Computed values

According to r²SCAN, antimony at the silicon position in α-FeSi2 (1 in 36) has a density of states within about 0.4 eV of the Fermi level of 0.422 states/eV per atom. At the r²SCAN level, IrCa3N3 in Cmcm shows a reflectance (450 nm) of 23 %, a reflectance (550 nm) of 16 %, a reflectance (633 nm) of 22 % and a reflectance (650 nm) of 24 %. According to r²SCAN+rVV10 with HSE06 band edges, a film of AgInTe2(001) on orthorhombic BaTiO3(100) has a valence offset (film less substrate) of 0.80 eV and a conduction offset (film less substrate) of -1.92 eV. At the r²SCAN+rVV10 level, AuPSe in Pca21 shows a field gradient Vzz (P) of 7.25 ×10²¹ V/m², a field gradient's asymmetry (P) of 0.79, a field gradient Vzz (Se) of -19.2 ×10²¹ V/m² and a field gradient's asymmetry (Se) of 0.93.